DFT results

HSE06+D3(BJ) predicts that HfTiTe₄ (P2/m, monoclinic) has a volume of 26.2 Å3/atom.
r²SCAN shifted to the HSE06 gap predicts that NbON (P1) has a zero-frequency electronic refractive index of 2.94, an ion-clamped dielectric constant of 8.64, a refractive index at 589 nm of 3.19, a Δn (long-wavelength limit) of 0.203, an optical anisotropy Δn (589 nm) of 0.285 and a direct optical absorption onset E_onset at 1 μm⁻¹ of 2.78 eV.
r²SCAN+rVV10 gives the orthorhombic Mo₂C(010)/tetragonal Ag₄SiO₄(110) interface (remark: this method failed a lab check: work of separation) a work of separation of 2.88 J/m².
r²SCAN with HSE06 band edges predicts that a Ta self-interstitial (Taᵢ) in Bi₄Ta₂O₁₁ (P1̄, triclinic) (growth conditions giving the lowest defect formation energy) (remark: further charges may be stable) has an energy of defect formation with the Fermi level at the gap centre of 3.46 eV.
r²SCAN with HSE06 band edges gives N replacing O (NO) in Al₄SiO₈ (C2/m, monoclinic) (Wyckoff position 4i (0.36, 0, 0.54)) a free-to-bound emission linewidth at room temperature (electron capture in charge state 0) of 0.89 eV.
DFT (r2SCAN) predicts that a (001) slab of BaMn₂SbP (I4mm, tetragonal) (remark: may be polar) has a surface energy γ of 1.10 J/m².
DFT (r2SCAN) predicts that IrSbSe (Pmn21) has a volume of 20.9 Å3/atom.
DFT (r2SCAN) predicts that Ta₃TiCr₂Pt₂ (I4mm, tetragonal) (constrained to the Ta₃TiMo₂Pt₂ lattice) has a ⟨d_NN⟩ of 2.744 angstrom and an average nearest-neighbor distance at the 14-coordinate Cr site of 2.929 angstrom.
DFT (r2SCAN) predicts that La₅Co₂Ga (I4/mcm, tetragonal) has a mean Bader charge on lanthanum atoms of 0.91 e, a mean Bader charge on cobalt atoms of -1.42 e and a mean Bader charge on gallium atoms of -1.69 e.
r²SCAN+U predicts that ZnMnSnF₆ (P3̄1c, trigonal) has an EFG V_zz (Zn) of 0.91 ×10²¹ V/m², an EFG asymmetry parameter η at the Zn site of 0.00, a Zn quadrupolar coupling constant C_Q (absolute value) of 2.68 MHz, a highest Zn NQR frequency of 0.804 MHz, an EFG V_zz (Mn) of 1.89 ×10²¹ V/m² and an EFG asymmetry parameter η at the Mn site of 0.00.
MS2 gives chalcopyrite AgAlS₂ (I4̄2d, tetragonal) a formation enthalpy of -0.81 eV/atom.
DFT (r2SCAN) predicts that Zr₃GeN (Cmcm, orthorhombic) has a Fermi-level DOS projected onto Zr 4d orbitals (per eV per Zr atom) of 0.62, a Fermi-level DOS projected onto Ge 4s orbitals (per eV per Ge atom) of 0.010, a Fermi-level DOS projected onto Ge 4p orbitals (per eV per Ge atom) of 0.13 and a Fermi-level DOS projected onto N 2p orbitals (per eV per N atom) of 0.053.
DFT (r2SCAN) gives MnCoNiIn (F4̄3m, cubic) a modulus of rigidity of 74.7 GPa, an E of 191 GPa, a Poisson ratio (ν) of 0.28, a volumetric mass density of 8.80 g/cc, a hydrostatic bulk modulus of 145 GPa and a universal anisotropy factor A_U of 1.1.
r²SCAN shifted to the HSE06 gap gives FrAlF₄·2H₂O (C2/c, monoclinic) an index of refraction for b-polarized light (589 nm) of 1.46, a refractive index n for 589 nm light polarised almost normal to the a–b plane of 1.47 and a real part of the refractive index at 589 nm with the electric field 9° off the a axis of 1.47.
DFT (r2SCAN) gives antimony-121 Mössbauer spectra of Ag₅Sb (Cmmm, orthorhombic) a Sb isomer shift δ (vs. InSb) of -1.29 mm/s, an eQV_zz(Sb) of -2.11 mm/s, an EFG V_zz (Sb) of 4.80 ×10²¹ V/m² and an EFG asymmetry parameter η at the Sb site of 0.00.
DFT (r2SCAN) gives aluminate sodalite Cd₄Al₆O₁₂S (remark: signs depend on the cell's orientation) an electronic term of the EO tensor element r41 of 0.34 pm/V.
GFN1-xTB (tight binding) gives SnGe₃ (I4̄2d, tetragonal) a softest optical mode frequency at q = 0 (negative if unstable) of 44.49 cm-1.
r²SCAN with HSE06 band edges predicts that Sn on In's site in Ag2ZnIn2S5 (Cm) (site 2a at 0.6 0 0.61) (remark: further charges may be stable) has a number of singly occupied orbitals in the +1 charge state of 0.00 and a number of singly occupied orbitals in the 0 charge state of 1.
DFT (r2SCAN) gives EuCdB₅O₁₀ (P2₁/c, monoclinic) (absolute temperature 300 K) a κ_L along a of 3.0 W/mK, a κ_L,b of 2.9 W/mK and a c-axis lattice thermal conductivity of 2.6 W/mK.
DFT (r2SCAN) gives Rb2NaNbOF5 (I4mm) an energy above the convex hull of 5 meV atom⁻¹, a cohesive energy of the solid of 4.71 eV/atom and a volumetric mass density of 4.11 g/cc.
DFT (r2SCAN) gives FrPtTl (C2/m, monoclinic) an EFG V_zz (Fr) of -11.5 ×10²¹ V/m², an EFG asymmetry parameter η at the Fr site of 0.33, an EFG V_zz (Tl) of 16.6 ×10²¹ V/m² and an EFG asymmetry parameter η at the Tl site of 0.48.
rVV10 gives SnF₄ (I4̄3m, cubic) (under 6 GPa) a softest optical mode frequency at q = 0 (negative if unstable) of -141.7 cm-1.
DFT (r2SCAN) predicts that CoSbS (P2₁3, cubic) has a 11 component of the elastic stiffness tensor in Voigt notation of 269 GPa, a 12 component of the elastic stiffness tensor in Voigt notation of 44.3 GPa and a 44 component of the elastic stiffness tensor in Voigt notation of 81.7 GPa.
hybrid DFT (HSE06) predicts that CaGe₃Se₄ (Pm, monoclinic) has a calculated min. direct gap of 0.92 eV and a bandgap calculated with spin–orbit coupling (SOC) of 0.89 eV.
r²SCAN+rVV10 gives C₄H₂N₂NiO₅S (P2₁, monoclinic) an energy above the convex hull of 178 meV atom⁻¹, a cohesive energy of the solid of 5.19 eV/atom and a volumetric mass density of 2.58 g/cc.
DFT (r2SCAN) gives Ba₂AgSi₃ (Fmmm, orthorhombic) an EFG V_zz (Ag) of 18.8 ×10²¹ V/m² and an EFG asymmetry parameter η at the Ag site of 0.07.
DFT (r2SCAN) gives Nb₃Ru₄Cu (I4/mmm, tetragonal) (remark: metallic, and in good metals electrons carry most of the heat) an electronic contribution to the thermal conductivity at room temperature (Wiedemann–Franz law) of 24 W/mK, a ratio of bulk to shear moduli (K/G) of 2.36, a compressional wave velocity of 6.10 km/s, a transverse acoustic velocity of 3.17 km/s, a v_m of 3.55 km/s, a Debye temperature T_D of 428 K and a glass limit of κ_lat of 1.1 W/mK.
r²SCAN+rVV10 gives ZnC (P3̄m1, trigonal) a mean Bader charge on zinc atoms of 0.01 e and a mean Bader charge on carbon atoms of -0.01 e.
DFT (r2SCAN) predicts that Tl₆TeO₆ (R3̄, rhombohedral) has an electron polaron coupling constant α of 2.40, an electron polaron stabilization energy of 78 meV, an e⁻ polaron eff. mass of 1.5 mₑ and a mean LO phonon frequency ω_LO of 31 meV.
DFT (r2SCAN) predicts that a (011) slab of SrCa₂Zn₄ (Immm, orthorhombic) (terminated by a half layer of Sr, with Zn beneath) has an outward relaxation of surface Sr atoms relative to the slab center of -0.14 angstrom.
DFT (r2SCAN) gives PrCuGe₂ (Cmcm, orthorhombic) an EFG V_zz (Cu) of -0.31 ×10²¹ V/m², an EFG asymmetry parameter η at the Cu site of 0.94, a Cu quadrupolar coupling constant C_Q (absolute value) of 1.62 MHz and a highest Cu NQR frequency of 0.923 MHz.
r²SCAN+U predicts that K₄MnMo₄O₁₅ (P3̄, trigonal) has a formation enthalpy of -2.15 eV/atom.